Computed values

SmTl2RbBr6 (space group R3)
functional: r2SCAN+rVV10
heat of formation: -1.6 eV/atom

ilmenite-type ZnSiO3
functional: DFT (r2SCAN)
heat of formation: -2.4 eV/atom
experiment: ZnSiO3 (phase not stated): formation enthalpy = -1260 kJ/mol, or -2.612 eV/atom (298 K)

Fe10OF19 (space group Amm2)
functional: r2SCAN+U
heat of formation: -2.5 eV/atom

TlYSe2O8 (space group P-3m1)
functional: DFT (r2SCAN)
heat of formation: -1.5 eV/atom

W2MoNb2Ta (space group C2/m)
functional: DFT (r2SCAN)
heat of formation: -0.1 eV/atom

NiCoWMo (space group P4/nmm), 1:1 superlattice
functional: DFT (r2SCAN)
remark: doubtful
heat of formation: 0.1 eV/atom

RhSbSe (space group P213)
functional: DFT (r2SCAN)
heat of formation: -0.6 eV/atom

BaSF (space group C2/m)
functional: DFT (r2SCAN)
heat of formation: -2.9 eV/atom